DFT results

compound, space group, functional, result
Ta2SiP3, P-4m2, MACE-MPA-0 (machine-learned potential), cell volume 88.09 Å³; number of formula units Z 1; volume per atom 14.68 Å³
Cu3Au-type HfRh3, -, PBEsol, cell volume (4 atoms) 59.07 Å³; volume per atom 14.77 Å³
Ga4AlAs2Sb3, Imm2, PET-OMat-S (machine-learned potential), cell volume 548.2 Å³; number of formula units Z 2
orthorhombic BaZn2BiP, Pnma, r2SCAN, cell volume 507.0 Å³; number of formula units Z 4; volume per atom 25.35 Å³